First-principles data

Compound; Symmetry; Method; Result
C12H17ClN2OS; P-1; r2SCAN+rVV10; "shortest C–S distance 1.73 Å; shortest H–Cl distance 1.99 Å"
Pt2Cu3Zn6; P1; DFT-r2SCAN; "shortest Cu–Zn distance 2.56 Å; shortest Pt–Zn distance 2.60 Å"
fluoborite (Mg3(BO3)F3); -; DFT-r2SCAN; "shortest B–O distance 1.38 Å; shortest Mg–F distance 1.95 Å"
Mn3Pd5; Cmmm; DFT-r2SCAN; "shortest Mn–Pd distance 2.64 Å; Pd–Pd nearest-neighbor distance 2.72 Å"
Cs3CeHo2Te6; C2/m; r2SCAN+rVV10; "shortest Ho–Te distance 3.09 Å; shortest Ce–Te distance 3.19 Å; shortest Cs–Te distance 3.73 Å"
RaPuCl6; R-3; r2SCAN+U; "shortest Pu–Cl distance 2.61 Å; shortest Ra–Cl distance 3.20 Å"
Hf2FeNiIr2Al2; P-4m2; DFT-r2SCAN; "shortest Fe–Al distance 2.66 Å; shortest Ir–Al distance 2.66 Å; shortest Hf–Fe distance 2.68 Å; shortest Hf–Ir distance 2.68 Å; shortest Hf–Ni distance 2.68 Å"
AgMnH2Cl8; C2/m; r2SCAN+U+rVV10; "shortest H–Cl distance 1.32 Å; shortest Mn–Cl distance 2.27 Å; shortest Ag–Cl distance 2.48 Å"
Cr2RhC; R-3m; DFT-r2SCAN; "shortest Cr–C distance 1.99 Å; shortest Cr–Rh distance 2.67 Å"
Y5Ga3; C2/m; DFT-r2SCAN; "Ga–Ga nearest-neighbor distance 2.83 Å; shortest Y–Ga distance 3.01 Å"
SrPdPt2Si2; P-3m1; DFT-r2SCAN; "shortest Pt–Si distance 2.42 Å; shortest Pd–Si distance 2.73 Å; shortest Sr–Pt distance 3.35 Å"
Ra6Po5; C2/m; r2SCAN+rVV10; shortest Ra–Po distance 3.65 Å
LaPdSbH; P3m1; DFT-r2SCAN; "shortest Pd–H distance 1.74 Å; shortest La–H distance 2.66 Å; shortest Pd–Sb distance 2.67 Å"
Ti4O5; I4/m; r2SCAN+U; shortest Ti–O distance 2.04 Å
MnNiCuGa; F-43m; DFT-r2SCAN; "shortest Mn–Cu distance 2.52 Å; shortest Mn–Ga distance 2.52 Å; shortest Ni–Cu distance 2.52 Å"
KBi2Cl7; P-1; r2SCAN+rVV10; "shortest Bi–Cl distance 2.55 Å; shortest K–Cl distance 3.19 Å"
SrAuSbSe3; P21/m; r2SCAN+rVV10; "shortest Au–Se distance 2.58 Å; shortest Sb–Se distance 2.63 Å; shortest Sr–Se distance 3.15 Å"
NaTl2PuI6; R3; r2SCAN+U; "shortest Pu–I distance 3.11 Å; shortest Na–I distance 3.18 Å; shortest Tl–I distance 3.53 Å"
Y4Al3Si; Imm2; DFT-r2SCAN; "shortest Al–Si distance 2.53 Å; Al–Al nearest-neighbor distance 2.68 Å; shortest Y–Si distance 3.03 Å; shortest Y–Al distance 3.05 Å"
Cs3YTh2Te6; C2/m; r2SCAN+rVV10; "shortest Y–Te distance 3.12 Å; shortest Th–Te distance 3.17 Å; shortest Cs–Te distance 3.74 Å"
Ba3SiF; C2/m; r2SCAN+rVV10; "shortest Ba–F distance 2.64 Å; Si–Si nearest-neighbor distance 2.64 Å; shortest Ba–Si distance 3.31 Å"
ScTa2Ru; Immm; DFT-r2SCAN; "shortest Ta–Ru distance 2.74 Å; shortest Sc–Ru distance 2.77 Å"
Ba2Pt2Ge; C2/c; DFT-r2SCAN; "shortest Pt–Ge distance 2.61 Å; shortest Ba–Pt distance 3.20 Å"
CaFe2NpO6; P1; r2SCAN+U; "shortest Fe–O distance 1.99 Å; shortest Np–O distance 2.02 Å; shortest Ca–O distance 2.27 Å"
Cu15Al4Ge; P4/mmm; DFT-r2SCAN; "shortest Cu–Al distance 2.57 Å; Cu–Cu nearest-neighbor distance 2.57 Å; shortest Cu–Ge distance 2.58 Å"
RbBiSnS3; P21/m; r2SCAN+rVV10; "shortest Sn–S distance 2.60 Å; shortest Bi–S distance 2.81 Å; shortest Rb–S distance 3.28 Å"
FrRb2Ga9; I-4m2; DFT-r2SCAN; "Ga–Ga nearest-neighbor distance 2.45 Å; shortest Fr–Ga distance 3.69 Å; Rb–Rb nearest-neighbor distance 3.69 Å"
RaNb2O6; P21/c; DFT-r2SCAN; "shortest Nb–O distance 1.85 Å; shortest Ra–O distance 2.77 Å"
Rh2SnSi; Pmmn; DFT-r2SCAN; "shortest Rh–Si distance 2.37 Å; shortest Rh–Sn distance 2.76 Å"
Y2TiInN; P4/mmm; DFT-r2SCAN; "shortest Ti–N distance 2.07 Å; shortest Y–N distance 2.46 Å; shortest Y–In distance 3.22 Å"
Hf2Ti3Ni2; C2/m; DFT-r2SCAN; "shortest Ti–Ni distance 2.33 Å; shortest Hf–Ni distance 2.66 Å"
GaGeV8S16; P-4m2; DFT-r2SCAN; "shortest Ge–S distance 2.26 Å; shortest V–S distance 2.29 Å; shortest Ga–S distance 2.30 Å"